| crystal | space group | functional | conventional cell volume [Å³] | number of atoms in the cell |
|---|---|---|---|---|
| Nb3Zr2Si2N3 | Cm | MACE-MPA-0 (machine-learned potential) | 274.2 | 20 |